r²SCAN run on ZrCu2Cd (Fm-3m) finished: magnetic moment = 0.00 μB/atom
LDA run on Ba2CdGa (Fm-3m) finished: magnetic moment = 0.00 μB/atom
GGA-PBE run on AuGa2 (Fm-3m), on the lattice of PtGa2 finished: N(E) within ~0.2 eV of EF = 0.269 states/eV per atom, Fermi velocity averaged over the Fermi surface = 11.69 10⁵ m/s
r2SCAN+rVV10 run on Be(N3)Cl (P1), no spin finished: V/N = 14.8 Å^3/atom
r2SCAN+U fit to orders, mean field run on MnO (P6_3/mmc), transition: Néel finished: MFA antiferromagnetic transition temperature T_N by energy-mapping analysis = 258 K
GGA-PBE run on GeSiO4 (I-4) finished: formation enthalpy = -2.09 eV/atom
r2SCAN+rVV10 run on Ti2O3(OH)2·2H2O (Cm) finished: formation enthalpy = -1.94 eV/atom
PET-OMAD-S (machine-learned potential) run on Mg3NF3 (Pm-3m), -1.2% biaxial strain in the (111) plane finished: lowest optical phonon frequency at Γ (imaginary shown as negative) = 185.9 cm^-1, mean phonon thermal conductivity κph at a temperature of 300 K = 18.89 W/mK, in-plane (⊥ c) lattice thermal conductivity at room temperature = 18.53 W/mK, lattice thermal conductivity in the c direction at room temperature = 19.60 W/mK, isotopically pure lattice thermal conductivity κ_pure at room temperature, averaged over x, y and z = 19.46 W/mK